First-principles data

1. AsN2Se2 [C2/m]: r²SCAN+rVV10 DOS at the Fermi level 0.38 per eV per atom
2. ZnIn2Se4, Ga substituting for Zn in a sheet, 1 in 4: r²SCAN+D3(BJ) (remark: doubtful) theoretical largest energy gap near the Fermi level 0.690 eV
3. La₂Au₂Sn [P4/mbm]: r2SCAN n(Sn 5s) per atom summed over filled states 1.5, occupied Sn 5s band centre relative to EF -7.22 eV, n(Sn 5p) per atom summed over filled states 2.9, occupied Sn 5p band centre relative to EF -2.12 eV
4. BaAuSn [P63/mmc]: PBEsol (remark: without LO-TO splitting) top zone-centre optical mode 155 cm-1
5. BaSr₂CdTe₄ [P2/m]: r2SCAN (remark: without LO-TO splitting) top zone-centre optical mode 150 cm-1
6. In₃Ga [Pm3̄m], in the unit cell of Mg₃Ga: HSE06 theoretical band gap 0.0 eV
7. divanadium carbide [P3̄m1], evaluated at temperature T = 600 K: r2SCAN median phonon MFP for thermal transport 58 nm, median group speed of heat-conducting phonon modes 4.0 km/s, κ-weighted median phonon relaxation time 12 ps
8. Ra₂AsBr [R3̄m]: r²SCAN+rVV10 shifted to the HSE06 gap long-wavelength refractive index 2.36, ion-clamped dielectric constant 5.55, refractive index at a wavelength of 589 nm 2.78, optical anisotropy Δn in the long-wavelength limit 0.032, birefringence at 589 nm 0.178, lowest photon energy with direct absorption coefficient α_dir ≥ 1 μm⁻¹ 1.86 eV
9. Ca₂CoCuN [P4/mmm]: r2SCAN bandwidth of hyperbolic dispersion 0.00 eV, avg. Im ε_inter for λ from 800 to 2500 nm 18
10. Ga4SnSb2Se [I-42m], at 300 K: r²SCAN+rVV10 lattice thermal conductivity along the a axis 12 W/mK, phonon thermal conductivity along b 12 W/mK, lattice part of the thermal conductivity along c 9.6 W/mK
11. BeAl2S4 [I-4]: r2SCAN formation energy per atom -1.2 eV per atom
12. BaCu₂Al [P6₃/mmc]: r2SCAN ρλ along the worst axis 48.7 ×10⁻¹⁶ Ω m²
13. R3m barium titanate (112̄0)/F4̄3m gallium phosphide (110) stack: r²SCAN+rVV10 work of separation W_sep 1.29 J m⁻², closest atomic contact across the interface 1.97 Å, interface dipole -1.81 eV
14. Ba₆SnNb₄O₁₈ [R3̄m]: r2SCAN electron band mass 2.80 m_e
15. Hf₃ZrCu₂ [P4mm]: r2SCAN K0 124 GPa
16. Ca₃Au₄In₄ [Immm]: r2SCAN theoretical band gap 0.0 eV
17. SnGeS₂ [Pmc2₁]: r²SCAN+rVV10 vibrational free energy at 50 K 29 meV atom⁻¹, vibrational free energy at 100 K 24 meV atom⁻¹, vibrational free energy at 200 K 3 meV atom⁻¹, vibrational free energy at 298 K -29 meV atom⁻¹, vibrational free energy at 600 K -172 meV atom⁻¹, vibrational free energy at 1000 K -419 meV atom⁻¹
18. La₃RuSb [Pm3̄m]: r2SCAN lowest ω_opt(Γ) (< 0 if imaginary) 15.79 cm-1
19. Al2SbP [I-42d], at 300 K: r²SCAN+rVV10 cubic force at classical thermal amplitudes (% of harmonic) 17, % of heat-carrying phonon scattering from 4ph processes 7, coherence contribution to lattice thermal conductivity in percent 0.00
20. CaAgPb₂ [P4/nmm]: vdW-DF-cx (remark: doubtful) average DOS within approximately ±0.2 eV of the Fermi level 0.556 states/eV per atom
21. HoCoB5O10 [P21/c]: r²SCAN+U (remark: 4f levels left out) E_above_hull 2 meV atom⁻¹, volumetric mass density 4.83 g/cc, non-4f contribution to the total magnetic moment 3 μB per formula unit
22. BaScPt2Zn [I-4m2]: BEEF-vdW formation energy per atom -0.9 eV per atom
23. YRuSb [Pnma]: r2SCAN ρλ along the worst axis 53.3 ×10⁻¹⁶ Ω m²
24. CeNF [P4/nmm]: r2SCAN principal EFG component Vzz at the Ce site 7.37 ×10²¹ V/m², EFG asymmetry (Ce) 0.00, principal EFG component Vzz at the N site 0.036 ×10²¹ V/m², EFG asymmetry (N) 0.00, N quadrupolar coupling constant CQ (absolute value) 0.018 MHz, highest N NQR frequency 0.013 MHz